Computed values

Q: What does DFT (r2SCAN) give for GaAuLa6 in I4/mmm?
A: The electrons per atom (filled shells, Ga 4s) is 1.2, the band centre from the Fermi level (filled shells, Ga 4s) is -6.02 eV, the electrons per atom (filled shells, Ga 4p) is 2.0 and the band centre from the Fermi level (filled shells, Ga 4p) is -1.46 eV.

Q: What does r2SCAN+rVV10 give for amorphous Sn0.68In0.17W0.15Ox (remark: a learned potential made the glass)?
A: The density is 6.689 g/cm³, the Young's modulus is 113.229 GPa, the mean coordination of the cations is 5.768, the mean bond length is 2.050 Å and the formation energy is -1.833 eV/atom.

Q: What does DFT (LDA) give for Ni5Co3 in P4/mmm (remark: doubtful)?
A: The magnetocrystalline anisotropy (positive for an easy axis) is 0.028 meV/atom and the magnetocrystalline anisotropy per volume (positive for an easy axis) is 0.454 MJ/m³.

Q: What does r2SCAN+U give for CoSr2BaO5 in I4/mcm?
A: The gap slope with pressure is -19.0 meV/GPa, the calculated gap slope with log volume is 1.65 eV, the calculated least direct gap slope with log volume is 1.65 eV, the log moment slope with log volume is 0.08 and the hydrostatic bulk modulus is 86.8 GPa.

Q: What does r2SCAN with HSE06 band edges give for nitrogen incorporated on the oxygen sublattice in monazite-type SrSeO4 (defect on 4e at 0.33, 0.61, 0.02, at the chemical potentials of the phases the host would decompose to) (remark: further charges may be stable)?
A: The formation energy with Fermi level at valence band top (charge +2) is 0.86 eV, the formation energy with Fermi level at valence band top (charge +1) is 2.25 eV, the formation energy with Fermi level at valence band top (charge 0) is 4.53 eV and the formation energy with Fermi level at valence band top (charge -1) is 7.86 eV.

Q: What does DFT (r2SCAN) give for 4H-AlN (remark: signs depend on the cell's orientation)?
A: The piezoelectric strain coefficient (d15) is 2.5 pC/N, the piezoelectric strain coefficient (d31) is 1.2 pC/N and the piezoelectric strain coefficient (d33) is -2.8 pC/N.

Q: What does SevenNet-0 (machine-learned potential) give for RuBaSbO6 in P312 (remark: without LO-TO splitting)?
A: The highest zone-center phonon frequency is 587 cm-1.

Q: What does r2SCAN+rVV10 give for AsS2 in P-1?
A: The bulk over shear modulus is 1.38, the longitudinal sound speed is 3.09 km/s, the transverse sound speed is 1.88 km/s, the mean sound speed is 2.07 km/s, the Debye temperature is 214 K and the minimum lattice thermal conductivity is 0.46 W/(m K).